Calculated properties

Within r2SCAN+U, Y3NiO6 (P21/c) is found to have a volume of 13.6 Å³/atom.
ordered K1.5Na0.5WO4 (C2/c) was studied in HSE06, where its computed least direct gap equals 6.55 eV, its computed band gap with spin-orbit coupling equals 6.55 eV and its computed least direct gap with spin-orbit coupling equals 6.55 eV.
rubidium bromate (R3m) was studied in r²SCAN, where its quadrupole coupling size (Br) equals 344 MHz, its highest NQR line (Br) equals 172 MHz, its field gradient Vzz (O) equals 19.2 ×10²¹ V/m², its field gradient's asymmetry (O) equals 0.07, its quadrupole coupling size (O) equals 11.9 MHz and its highest NQR line (O) equals 3.57 MHz.
pyrochlore Y2Hf2O7 (Fd-3m) was studied in r²SCAN, where its volume equals 13.0 Å³/atom.
C16H14CuN8 (P21/c) was studied in r2SCAN+rVV10 shifted to the HSE06 gap, where its onset of direct absorption at 1 per μm equals 4.05 eV, its computed onset above band gap equals 0.69 eV, its onset of direct absorption at 10 per μm equals 4.31 eV, its direct absorption at 589 nm equals 0.00 per μm and its efficiency of an ideal solar cell 0.5 μm thick by direct absorption equals 0.4 %.
Within r2SCAN+rVV10, KTl2BrF2 (P21/m) is found to have a hole mass (at 13° from [101]) of 0.59 m_e, a hole mass (along b) of 1.2 m_e and a hole mass (at 12° from [10−1]) of 2.0 m_e.
The (102) surface of LaZnPO (P4/nmm) (ending in ZnO over P) was studied in r²SCAN, where its filled surface states above valence top equals 0.15 eV and its tensile surface stress averaged over directions equals 1.5 N/m.
I4/mmm TiAl3(112) on R-3c CaCO3(10-14) was studied in r2SCAN+rVV10, where its shortest distance across equals 1.93 Å and its interface dipole equals 1.31 eV.
SrFeRuO6 (P312) (at 300 K) was studied in r2SCAN+U, where its lattice thermal conductivity equals 7.4 W/(m K), its isotopically pure lattice thermal conductivity equals 7.4 W/(m K), its lattice thermal conductivity in 100 nm grains equals 5.4 W/(m K), its lattice thermal diffusivity equals 3.1 mm²/s, its isochoric heat capacity equals 2.39 MJ/(m³ K) and its heat capacity weighted anharmonic linewidth percent of frequency equals 1.3.
Within r²SCAN, Mg6GaBi (Amm2) is found to have an energy of formation of -0.03 eV/atom.
CoCu4In (F-43m) (+1.6% biaxial strain in the (001) plane) was studied in r2SCAN+rVV10, where its computed band gap equals 0.00 eV.
Within HSE06, Mg2CdZn2O5 (Imm2) is found to have a computed band gap of 2.60 eV.